DFT results

SCAN gives rock-salt LiH a volume of the conventional unit cell of 64.85 Å³ and a number of formula units Z of 4.

vdW-DF3-opt2 gives 1T-SiTe₂ (No. 164) a volume of the unit cell (Z = 1) of 82.02 Å³.